cubic Ca3Sc2Ge3O12 (space group #230) by r²SCAN → occupation n_2p per O atom 5.1, occupied O 2p band center relative to the valence band maximum -1.77 eV
U3Ni3Sn4 (space group I-43d) by r²SCAN → occupation n_6d per U atom 3.0, U 6d-band center vs. E_F (occupied states) -2.59 eV, occupation n_5f per U atom 2.9, U 5f-band center vs. E_F (occupied states) -0.72 eV, occupation n_3d per Ni atom 8.8, Ni 3d-band center vs. E_F (occupied states) -2.02 eV
monoclinic NiCu4Zn3 (space group #12) by r²SCAN → occupation n_3d per Ni atom 9.0, Ni 3d-band center vs. E_F (occupied states) -1.51 eV, occupation n_3d per Cu atom 9.8, Cu 3d-band center vs. E_F (occupied states) -3.22 eV, occupation n_3d per Zn atom 10, Zn 3d-band center vs. E_F (occupied states) -7.83 eV
CPONCl2 (space group P21/c) by r2SCAN+rVV10 → occupation n_2p per N atom 4.0, occupied N 2p band center relative to the valence band maximum -4.78 eV, occupation n_3p per Cl atom 5.2, occupied Cl 3p band center relative to the valence band maximum -2.66 eV
orthorhombic Eu(SO4)F (space group #62) by r²SCAN → occupation n_2p per O atom 4.8, occupied O 2p band center relative to the valence band maximum -2.78 eV, occupation n_2p per F atom 5.5, occupied F 2p band center relative to the valence band maximum -2.41 eV
triclinic C10H8CdClN3O2 (space group #2) by r2SCAN+rVV10 → occupation n_2p per N atom 3.3, occupied N 2p band center relative to the valence band maximum -4.72 eV, occupation n_1s per H atom 0.7, occupied H 1s band center relative to the valence band maximum -5.99 eV, occupation n_3p per Cl atom 5.7, occupied Cl 3p band center relative to the valence band maximum -1.81 eV
Cd2TeS (space group P3m1) by r2SCAN+rVV10 → occupation n_4d per Cd atom 10, occupied Cd 4d band center relative to the valence band maximum -8.52 eV, occupation n_5s per Te atom 1.9, occupied Te 5s band center relative to the valence band maximum -10.93 eV, occupation n_5p per Te atom 5.1, occupied Te 5p band center relative to the valence band maximum -2.12 eV
Ca2Cu5Au5 (space group Pmmm) by r²SCAN → occupation n_3d per Cu atom 9.8, Cu 3d-band center vs. E_F (occupied states) -2.74 eV, occupation n_5d per Au atom 9.8, Au 5d-band center vs. E_F (occupied states) -5.00 eV
hexagonal Ti4GaPN2 (space group #187) by r²SCAN → occupation n_3p per P atom 3.7, P 3p-band center vs. E_F (occupied states) -3.94 eV, occupation n_2p per N atom 4.1, N 2p-band center vs. E_F (occupied states) -5.56 eV
monoclinic Ca2Zn2As3 (space group #12) by r²SCAN → occupation n_3d per Zn atom 10, occupied Zn 3d band center relative to the valence band maximum -7.65 eV, occupation n_4s per As atom 1.8, occupied As 4s band center relative to the valence band maximum -11.10 eV, occupation n_4p per As atom 4.7, occupied As 4p band center relative to the valence band maximum -2.87 eV
orthorhombic YSnGe (space group #63) by r²SCAN → occupation n_4s per Ge atom 1.4, Ge 4s-band center vs. E_F (occupied states) -8.34 eV, occupation n_4p per Ge atom 2.8, Ge 4p-band center vs. E_F (occupied states) -2.61 eV
tetragonal Ba2Pd4PtBi3 (space group #115) by r2SCAN+rVV10 → occupation n_5p per Ba atom 6.0, Ba 5p-band center vs. E_F (occupied states) -13.44 eV, occupation n_4d per Pd atom 9.4, Pd 4d-band center vs. E_F (occupied states) -2.92 eV, occupation n_5d per Pt atom 9.3, Pt 5d-band center vs. E_F (occupied states) -2.13 eV